| compound | space group | method | interband ε2 (3 eV) | interband ε2 (5 eV) |
|---|---|---|---|---|
| As5Se8 | F-43m | r2SCAN+rVV10 | 23 | 8.5 |
| Sc8C3NS3 | R-3m | r2SCAN | 6.7 | 7.5 |